Calculated properties

## TaMoRu₃Rh₃ (P6̄m2, hexagonal)
rev-vdW-DF2 results
conventional cell volume: 113.9 Å³
number of formula units Z: 1
volume per atom: 14.24 Å³

## Na2TiF6 (P-31m)
PET-MAD-S 1.6 (machine-learned potential) results
unit cell volume (9 atoms): 114.1 Å³

## K₂PdBr₄ (potassium tetrabromopalladate) (P4/mmm, tetragonal)
SevenNet-l3i5 (machine-learned potential) results
unit cell volume (Z = 1): 253.7 Å³

## ordered Ga₀.₅Al₀.₅BN₂ (R3m, rhombohedral)
PET-OMAD-S (machine-learned potential) results
cell volume (hexagonal axes, 24 atoms): 200.4 Å³

## Zn₂GaAl₃O₈ (R3̄m, rhombohedral)
MACE-MPA-0+D3(BJ) (machine-learned potential) results
cell volume V (hexagonal axes): 413.4 Å³
number of formula units Z: 3

## CaNi₃Se₄ (C2/m, monoclinic)
DFT-r2SCAN results
cell volume: 623.4 Å³
number of formula units Z: 4

## Ba₄TiIr₂O₁₂ (R3̄m, rhombohedral)
DFT-r2SCAN results
conventional cell volume (hexagonal axes): 777.5 Å³
number of formula units Z: 3
volume per atom: 13.64 Å³

## FeCu₅PtNi (Amm2, orthorhombic)
DFT-PBEsol results
unit cell volume (Z = 2): 189.5 Å³

## TaP4 (P4/mmm)
DFT-PBEsol results
unit cell volume (Z = 1): 81.51 Å³

## alpha-PbO2-type germanium oxide
rev-vdW-DF2 results
unit cell volume: 115.6 Å³
number of formula units Z: 4

## ordered In₀.₇₅Ga₀.₂₅As₀.₅Sb₀.₅ (Fmm2, orthorhombic)
DFT-PBEsol results
volume of the conventional unit cell (32 atoms): 949.1 Å³

## As₂Te₂S (R3̄m, rhombohedral)
optB86b-vdW results
unit cell volume (hexagonal axes, Z = 3): 383.0 Å³

## LaOH (F4̄3m, cubic)
r²SCAN+rVV10 results
unit-cell volume: 181.0 Å³
number of atoms in the cell: 12
volume per atom: 15.08 Å³

## MoRhSi (Pnma, orthorhombic)
DFT-r2SCAN results
volume of the unit cell: 167.3 Å³
number of atoms in the cell: 12

## InI (Cmcm)
revPBE results
unit cell volume (Z = 4): 331.8 Å³
volume per atom: 41.47 Å³

## Hf₃CrN₄ (R3̄m, rhombohedral)
SevenNet-l3i5 (machine-learned potential) results
conventional cell volume (hexagonal axes): 262.3 Å³
number of atoms in the cell: 24

## Ta₃Ga₂ (P4/mbm, tetragonal)
PET-OMAD-S (machine-learned potential) results
volume of the unit cell: 162.0 Å³
number of atoms in the cell: 10

## FeHfO3 (Pnma)
r²SCAN+U results
volume of the unit cell: 209.8 Å³
number of formula units Z: 4

## Ba₂Ag₃Se₂S₂ (I4/mmm, tetragonal)
r²SCAN+rVV10 results
unit cell volume: 443.2 Å³
number of atoms in the cell: 18

## K₂LiSb₃O₉ (Pn3̄, cubic)
DFT-r2SCAN results
unit cell volume: 846.6 Å³
number of atoms in the cell: 60
volume per atom: 14.11 Å³

## Li₂MnGe (I4/mmm, tetragonal)
DFT-r2SCAN results
unit-cell volume: 119.0 Å³
number of formula units Z: 2

## HgBeBr4 (P-42c)
HSE06+D3 results
unit-cell volume: 346.3 Å³
number of atoms in the cell: 12

## Sr₂YSbO₆ (R3̄, rhombohedral)
DFT-r2SCAN results
conventional cell volume (hexagonal axes, Z = 3): 423.0 Å³

## Sb₈Se₃ (C2/m, monoclinic)
rev-vdW-DF2 results
cell volume: 643.9 Å³
number of atoms in the cell: 22
volume per atom: 29.27 Å³